Calculations on SnCl$_2$ (P4/nmm, no. 129) with HSE06+D3 yield a cell volume V (6 atoms) of 146.0 Å³.
With optPBE-vdW, we obtain for NbMoSSe3 (P3m1) a cell volume V of 129.7 Å³ and a number of atoms in the cell of 6.
Calculations on Ti2ON (I41/amd) with PBE yield a cell volume V (16 atoms) of 156.3 Å³.
Calculations on SrRuIrSe$_6$ (P312, no. 149) with BLYP (remark: doubtful: it relaxed to a cell whose proportions differ from the given one's by over 8%) yield a cell volume V (Z = 1) of 236.1 Å³ and a volume per atom of 26.23 Å³.
Calculations on GaBAs2 (R3m) with BEEF-vdW yield a cell volume V (hexagonal axes) of 453.2 Å³, a number of formula units Z of 6 and a volume per atom of 18.88 Å³.
With r2SCAN+D4, we obtain for IrTeI (Pnma, no. 62) a cell volume V (Z = 4) of 319.1 Å³.
Calculations on Si3C5 (P3m1) with MACE-MPA-0 (machine-learned potential) yield a cell volume V of 75.40 Å³, a number of formula units Z of 1 and a volume per atom of 9.425 Å³.
Calculations on AcAu$_2$Si$_2$ (I4/mmm, no. 139) with r2SCAN yield a cell volume V (10 atoms) of 210.2 Å³.
With PBE0, we obtain for ordered CaZr$_{0.25}$Ti$_{0.75}$SiO$_5$ (P$\bar{1}$, no. 2) a cell volume V of 377.6 Å³ and a number of atoms in the cell of 32.
Calculations on tetragonal PbTiO3 (P4mm) with LDA (remark: doubtful: it relaxed to a cell whose proportions differ from the given one's by over 8%) yield a cell volume V (5 atoms) of 59.54 Å³.
With PBEsol, we obtain for ThSb$_2$ (P4/nmm, no. 129) a cell volume V (6 atoms) of 171.3 Å³ and a volume per atom of 28.55 Å³.
With r2SCAN, we obtain for KMgVO4 (Cmcm) a cell volume V of 372.4 Å³, a number of formula units Z of 4 and a volume per atom of 13.30 Å³.
With LDA, we obtain for MgYNO (P4/mmm) a cell volume V (Z = 1) of 48.54 Å³.
Calculations on TiO$_2$ (P6$_4$22, no. 181) with GFN1-xTB (tight binding) yield a cell volume V (9 atoms) of 153.2 Å³.
With r2SCAN+rVV10, we obtain for RbScGeTe$_3$ (P2$_1$/m, no. 11) a cell volume V (12 atoms) of 407.6 Å³.
With PBEsol, we obtain for SrGa2S4 (I422) (remark: doubtful: two programs disagree under PBEsol) a cell volume V of 320.1 Å³ and a number of atoms in the cell of 14.
With r2SCAN, we obtain for Tl$_3$Bi(PO$_4$)$_2$ (P$\bar{3}$m1, no. 164) a cell volume V (Z = 1) of 233.4 Å³ and a volume per atom of 16.67 Å³.
Calculations on MgCu$_4$P$_2$ (P4$_2$/mnm, no. 136) with HSE06 yield a cell volume V of 194.8 Å³ and a number of atoms in the cell of 14.
Calculations on Hf2ZrTiO8 (Pmm2) with PBE yield a cell volume V of 132.9 Å³ and a number of formula units Z of 1.
Calculations on MoC (F-43m) with rev-vdW-DF2 yield a cell volume V (8 atoms) of 103.2 Å³ and a volume per atom of 12.90 Å³.
With r2SCAN+U, we obtain for TiSi2O5 (Immm) a cell volume V of 436.2 Å³, a number of formula units Z of 4 and a volume per atom of 13.63 Å³.
Calculations on ordered Mg$_{0.25}$Hg$_{0.75}$S$_{0.5}$Se$_{0.5}$ (Fmm2, no. 42) with PBEsol yield a cell volume V (32 atoms) of 841.5 Å³ and a volume per atom of 26.30 Å³.
Calculations on HfZrSi2O8 (Pmmm) with PBE yield a cell volume V of 129.0 Å³, a number of atoms in the cell of 12 and a volume per atom of 10.75 Å³.
With SOGGA, we obtain for InAl3P3Sb (R3m) a cell volume V (hexagonal axes) of 563.7 Å³ and a number of atoms in the cell of 24.